DFT results

compound & space group & method & result \\
\hline
HfV3N4 & R-3m & PET-MAD-S 1.6 (machine-learned potential) & conventional cell volume (hexagonal axes) 226.0 Å³; number of atoms in the cell 24 \\
LaGaO3 (lanthanum gallium oxide) & P63/mmc & r2SCANh & unit-cell volume (Z = 2) 140.8 Å³ \\
LaIrGe3 & I4mm & r2SCAN+rVV10 & unit cell volume (10 atoms) 197.7 Å³ \\
monoclinic silicon monoarsenide & - & r2SCAN+D3(BJ) & cell volume V (Z = 12) 543.6 Å³ \\
RuPdZnPb & P4mm & r2SCAN+rVV10 & cell volume V (4 atoms) 64.49 Å³ \\
MgNi8 & I4/mmm & r²SCAN & conventional cell volume (18 atoms) 198.7 Å³ \\
K2NaInF6 & Fm-3m & PBEsol+D3 & unit-cell volume 615.2 Å³; number of atoms in the cell 40 \\
KGdSeS & P2/m & GGA-PBEsol & cell volume (8 atoms) 217.6 Å³; volume per atom 27.20 Å³ \\
CsRbMg2Sb2 & P4mm & r²SCAN & conventional cell volume 214.0 Å³; number of formula units Z 1 \\
PbO2 (lead(IV) oxide) & C2/m & r²SCAN & unit cell volume (18 atoms) 264.5 Å³; volume per atom 14.69 Å³ \\
CaCu2In & R-3m & r2SCAN+D4 & unit cell volume (hexagonal axes, 12 atoms) 247.6 Å³ \\
PmTb3N4 & P2/c & r²SCAN & cell volume V (Z = 2) 245.8 Å³ \\
Sc6Zn7 & R-3m & GGA-PBEsol & conventional cell volume (hexagonal axes, 39 atoms) 687.0 Å³ \\
ScHf2Mn9 & P1 & r²SCAN & unit cell volume (12 atoms) 193.1 Å³ \\
TiCu4Al & F-43m & MS-B86bl & unit cell volume (Z = 4) 311.8 Å³ \\
Sr2MgBN3 & P4/mmm & GGA-PBEsol & volume of the conventional unit cell 109.1 Å³; number of atoms in the cell 7; volume per atom 15.59 Å³ \\
LiLu2NbO6 & P21/c & r2SCAN+SOC & unit cell volume (20 atoms) 231.1 Å³ \\
Co2PtNi2 & R-3m & r²SCAN & unit cell volume (hexagonal axes, 15 atoms) 178.5 Å³ \\
CuNbO3 & C2/m & r2SCAN+U & volume of the conventional unit cell 579.6 Å³; number of formula units Z 8 \\
PbTi2HfS6 & P4/mmm & GGA-PBE & volume of the conventional unit cell 201.9 Å³; number of atoms in the cell 10 \\
MgAl2Si2 & P-3m1 & r²SCAN & unit cell volume 95.05 Å³; number of formula units Z 1; volume per atom 19.01 Å³ \\
mitrofanovite Pt3Te4 & - & rev-vdW-DF2 & conventional cell volume (hexagonal axes, 21 atoms) 497.5 Å³ \\
PtTh2N2 & P-3m1 & r²SCAN & volume of the conventional unit cell (5 atoms) 98.40 Å³ \\
GaAlP2 & P-4m2 & PET-OMat-S (machine-learned potential) & volume of the conventional unit cell 167.0 Å³; number of atoms in the cell 8 \\